First-principles data

CuCo₄GaS₈ (F4̄3m, no. 216), at a temperature of 600 K by r2SCAN => frequency ω at which the normalized cumulative κ_L of 100 nm grains reaches 50% 83 cm^-1, frequency ω at which the normalized cumulative κ_L of 100 nm grains reaches 90% 189 cm^-1